[r2SCAN+rVV10] MgZn2Se2S (Cmc21): K0 = 65 GPa
[r²SCAN] Mo8V (I4/mmm, #139): K0 = 264 GPa
[PET-MAD-S 1.6 (machine-learned potential)] Al3Rh (P6_3/mmc, #194): K0 = 131 GPa
[r2SCAN+rVV10] La3AgO (Cmcm): K0 = 60 GPa